DFT results

- MoSe2 [P-3m1]: rev-vdW-DF2 volume of the conventional unit cell (3 atoms) 60.90 Å³
- Zr3Co4Ge2Si2 [Immm]: DFT-PBEsol conventional cell volume 309.7 Å³, number of formula units Z 2, volume per atom 14.08 Å³
- SbNbO4 [Pnna]: MACE-MPA-0+D3(BJ) (machine-learned potential) unit cell volume (Z = 4) 339.0 Å³
- Eu2O2Se [P-3m1]: DFT-PBEsol volume of the unit cell 89.99 Å³, number of atoms in the cell 5